Simulation summary

* NbMo2Te4Se2 in R3m: r2SCAN+rVV10 elastic constant (C11) 133 GPa, elastic constant (C12) 33.3 GPa, elastic constant (C13) 17.1 GPa, elastic constant (C33) 36.0 GPa, elastic constant (C44) 15.4 GPa, elastic constant (C14) 1.3 GPa
* Ag2ZnSiSe4 in I-4: r²SCAN elastic constant (C16) -0.2 GPa
* C6H4Cl2N2NiO in P2/c: r2SCAN+rVV10 elastic constant (C44) 18.2 GPa, elastic constant (C55) 8.7 GPa, elastic constant (C66) 6.7 GPa, elastic constant (C15) -1.7 GPa, elastic constant (C25) -4.2 GPa, elastic constant (C35) -6.1 GPa
* Sr2PdAl3 in P63/mmc: r²SCAN elastic constant (C11) 92.1 GPa, elastic constant (C12) 24.0 GPa, elastic constant (C13) 39.1 GPa, elastic constant (C33) 124 GPa, elastic constant (C44) 41.2 GPa
* Ca2AuAs in Amm2: r2SCAN+rVV10 elastic constant (C44) 12.4 GPa, elastic constant (C55) 37.7 GPa, elastic constant (C66) 40.7 GPa
* YCuAg in C2/m: r²SCAN elastic constant (C46) 1.8 GPa
* Sr4Nb2O9 in P-1: r²SCAN elastic constant (C45) 7.8 GPa, elastic constant (C46) 0.1 GPa, elastic constant (C56) 2.4 GPa
* RhGeTe in Pbca: r²SCAN elastic constant (C11) 268 GPa, elastic constant (C12) 68.5 GPa, elastic constant (C13) 52.7 GPa, elastic constant (C22) 240 GPa, elastic constant (C23) 61.1 GPa, elastic constant (C33) 203 GPa
* Ba4Pd2Au in I-42d: r²SCAN elastic constant (C11) 48.8 GPa, elastic constant (C12) 14.2 GPa, elastic constant (C13) 15.1 GPa, elastic constant (C33) 49.0 GPa, elastic constant (C44) 7.7 GPa, elastic constant (C66) 6.6 GPa
* CsPdCl3 in Ibam: r2SCAN+rVV10 elastic constant (C11) 59.0 GPa, elastic constant (C12) 20.4 GPa, elastic constant (C13) 9.0 GPa, elastic constant (C22) 36.1 GPa, elastic constant (C23) 9.3 GPa, elastic constant (C33) 14.6 GPa
* Ba5In5O12 in P-1: r²SCAN elastic constant (C24) 15.0 GPa, elastic constant (C25) 2.1 GPa, elastic constant (C26) 8.5 GPa, elastic constant (C34) 3.0 GPa, elastic constant (C35) -10.7 GPa, elastic constant (C36) -0.1 GPa
* Zn2MnNbO6 in P1: r2SCAN+U elastic constant (C44) 65.1 GPa, elastic constant (C55) 77.5 GPa, elastic constant (C66) 86.8 GPa, elastic constant (C14) 11.7 GPa, elastic constant (C15) -15.7 GPa, elastic constant (C16) 21.1 GPa
* AgPdF6 in P-1: r²SCAN elastic constant (C45) -2.3 GPa, elastic constant (C46) 6.6 GPa, elastic constant (C56) 7.8 GPa
* FeInCrF6 in C2: r2SCAN+U elastic constant (C44) 10.6 GPa, elastic constant (C55) 9.9 GPa, elastic constant (C66) 3.0 GPa, elastic constant (C15) -3.6 GPa, elastic constant (C25) 3.9 GPa, elastic constant (C35) 0.0 GPa
* Y3Au2Sn4 in C2/m: r²SCAN elastic constant (C46) -5.0 GPa
* Ti5InSb2 in I4/mcm: r²SCAN elastic constant (C11) 229 GPa, elastic constant (C12) 98.6 GPa, elastic constant (C13) 56.4 GPa, elastic constant (C33) 213 GPa, elastic constant (C44) 50.7 GPa, elastic constant (C66) 81.7 GPa